DFT results

| formula | space group | method | cell volume [Å³] | number of atoms in the cell | volume per atom [Å³] |
|---|---|---|---|---|---|
| Sr2HfS4 | No. 55 | r²SCAN | 349.4 | 14 | 24.96 |